DFT results

We ran DFT (r2SCAN) on hexagonal Na8SiO6 (P6_3cm) and found that its volume of the unit cell (Z = 2) is 410.1 Å³.